Simulation summary

HSE06 hybrid DFT run on CaPdAu4 (F-43m, No. 216) (remark: without LO-TO splitting) finished: top zone-centre optical mode = 222 cm⁻¹
r2SCAN meta-GGA run on Bi2MnPtO8 (Cmmm, No. 65) finished: magnitude of the Mn quadrupole coupling constant = 25.4 MHz, highest zero-field quadrupole resonance frequency of the Mn nuclei = 7.53 MHz
r2SCAN meta-GGA run on Ca2Rh4GaGe3 (P-4m2, No. 115) finished: E_f = -0.81 eV per atom
r2SCAN meta-GGA run on YNiAl3 (Pnma) finished: electrical resistivity along the a axis at 300 K = 36 uOhm cm, electrical resistivity along the b axis at 300 K = 12 uOhm cm, ρ (I ∥ c) at 300 K = 50 uOhm cm
r2SCAN meta-GGA run on BaDy2NiO5 (Immm, No. 71) finished: mean Ni spin magnetic moment including the spin polarization it induces = 1.9 μB
r2SCAN+rVV10 run on PbIn2ThBr8 (P2/m, No. 10) finished: volume = 38.1 Å³/atom
PBEsol+D3(BJ) run on CaAl2Te4 (I422, No. 97) (remark: without LO-TO splitting) finished: top zone-centre optical mode = 352 cm⁻¹
r2SCAN+U shifted to the HSE06 gap run on Li2NiMnTi2O8 (C2/m, No. 12) finished: zero-frequency electronic refractive index = 2.18, ε_inf = 4.74, index of refraction at 589 nm = 2.27, optical anisotropy Δn in the long-wavelength limit = 0.133, optical anisotropy Δn (589 nm) = 0.156, Abbe coefficient = 16
HSE06 hybrid DFT run on Cr3FeAl2 (P4mm, No. 99) finished: calculated bandgap energy = 0.00 eV
PET-OMat-S (machine-learned potential) run on Hf2ZrCrN4 (Pmmm, No. 47) finished: bulk modulus K = 253 GPa
r2SCAN+rVV10 run on La5SiTe4 (I4/m, No. 87) finished: 11 component of the elastic stiffness tensor in Voigt notation = 127 GPa, 12 component of the elastic stiffness tensor in Voigt notation = 33.1 GPa, 13 component of the elastic stiffness tensor in Voigt notation = 14.7 GPa, 33 component of the elastic stiffness tensor in Voigt notation = 154 GPa, 44 component of the elastic stiffness tensor in Voigt notation = 17.8 GPa, 66 component of the elastic stiffness tensor in Voigt notation = 33.2 GPa
MS-PBEl run on RuRh2(11-20) slab (P-3m1, No. 164), 6.7 Å thick finished: E_vac − EF = 4.28 eV
r2SCAN+rVV10 run on monolayer MoSSe (S side down) contacted by zinc (0001) finished: ideal work of separation (unrelaxed) = 0.522 J m-2, interfacial spacing = 3.03 angstrom, work function Φ of the contact = 4.19 eV, vacuum level (VL) shift due to the added sheet = -0.256 eV
r2SCAN meta-GGA run on ordered Cr2In0.5Ga0.5C (P-6m2, No. 187) finished: magnetic moment per atom = 0.05 μ_B/atom
r2SCAN + SOC run on potassium hydroxide (P21/c, No. 14), hole carriers finished: Seebeck coefficient S at T = 300 K and doping concentration 1e+18 cm⁻³ = 678 μV K⁻¹, Seebeck coefficient S at T = 300 K and doping concentration 1e+19 cm⁻³ = 479 μV K⁻¹, Seebeck coefficient S at T = 300 K and doping concentration 1e+20 cm⁻³ = 282 μV K⁻¹, Seebeck coefficient S at T = 300 K and doping concentration 1e+21 cm⁻³ = 93 μV K⁻¹
r2SCAN meta-GGA run on SrRhPdSn2 (P4/nmm) (remark: metallic, and in good metals electrons carry most of the heat) finished: B/G = 2.55, speed of longitudinal sound waves = 4.15 km s⁻¹, shear-wave speed cs = 2.11 km s⁻¹, average acoustic velocity = 2.36 km s⁻¹, Debye temp. = 249 K, minimal lattice thermal conductivity (k_min) = 0.58 W/(m K)
r2SCAN+rVV10 run on La2NiS (R-3m, No. 166) finished: E_f = -1.22 eV per atom
r2SCAN meta-GGA run on Nb5VRh2 (P-4m2, No. 115) finished: n(Nb 4d) per atom summed over filled states = 4.2, band center ε_4d − EF of occupied Nb states = -2.28 eV, n(V 3d) per atom summed over filled states = 3.8, band center ε_3d − EF of occupied V states = -1.51 eV, n(Rh 4d) per atom summed over filled states = 8.1, band center ε_4d − EF of occupied Rh states = -3.27 eV
r2SCAN+rVV10 run on Sb2AsSe2 (C2/m, No. 12) finished: magnetic moment per atom = 0.00 μ_B/atom
WC run on ordered NaLiS0.5Se0.5 (P4mm, No. 99) (remark: doubtful) finished: hole eff. mass (directional harmonic avg.) = 0.652 m_0
r2SCAN+rVV10 with HSE06 band edges run on I4mm Pb2ZrTiO6(100) [perovskite (110)] on F-43m BAs(110) finished: VBO (Pb2ZrTiO6 relative to BAs) = -2.57 eV
r2SCAN+rVV10 with HSE06 band edges run on Ag2ZnSiTe4 (I-4), Si on Zn's site (remark: further charges may be stable) finished: spectral width of the emission at T = 300 K (e⁻ capture, initial q = +2) = 0.24 eV
r2SCAN meta-GGA run on Dy6SbO12 (R-3, No. 148) finished: E_f = -3.42 eV per atom
r2SCAN+U run on K3UGe2O8 (P-3m1, No. 164) finished: hull distance = 51 meV/atom, calculated density = 4.64 g cm⁻³